DFT results

We ran DFT-r2SCAN on Ti2Au3 intermetallic (space group P4/nmm) and found that its orbital-resolved DOS at EF for Ti 3d (eV⁻¹ per Ti atom) is 0.78 and its orbital-resolved DOS at EF for Au 5d (eV⁻¹ per Au atom) is 0.048.
We ran DFT-r2SCAN on La3Pd2Au9 intermetallic (space group Immm) and found that its orbital-resolved DOS at EF for La 5d (eV⁻¹ per La atom) is 0.56, its orbital-resolved DOS at EF for La 4f (eV⁻¹ per La atom) is 0.079, its orbital-resolved DOS at EF for Pd 4d (eV⁻¹ per Pd atom) is 0.17 and its orbital-resolved DOS at EF for Au 5d (eV⁻¹ per Au atom) is 0.060.
We ran DFT-r2SCAN on Nb5Rh4Pt intermetallic (space group P4/mmm) and found that its orbital-resolved DOS at EF for Nb 4d (eV⁻¹ per Nb atom) is 1.00, its orbital-resolved DOS at EF for Rh 4d (eV⁻¹ per Rh atom) is 0.43 and its orbital-resolved DOS at EF for Pt 5d (eV⁻¹ per Pt atom) is 0.26.
We ran r²SCAN+U+rVV10 on RbCdFe2Br8 (space group C2/m) and found that its orbital-resolved DOS at EF for Cd 4d (eV⁻¹ per Cd atom) is 0.008, its orbital-resolved DOS at EF for Fe 3d (eV⁻¹ per Fe atom) is 2.01 and its orbital-resolved DOS at EF for Br 4p (eV⁻¹ per Br atom) is 0.19.